{"formula": "ilmenite-type CoTiO3", "xc": "r2SCAN+U", "magnetic moment per formula unit [μB]": 0.00}
{"formula": "Na2Ca2NpO6", "sg": "C2/m", "xc": "DFT (r2SCAN)", "net moment per formula unit [μB]": 1.00}
{"formula": "CuSnO2", "sg": "I4mm", "xc": "LDA (VWN)", "remark": "doubtful", "magnetic moment per formula unit [μB]": 0.00}
{"formula": "MnCo3", "sg": "R-3m", "xc": "revPBE", "total magnetization [μB per formula unit]": 8.07}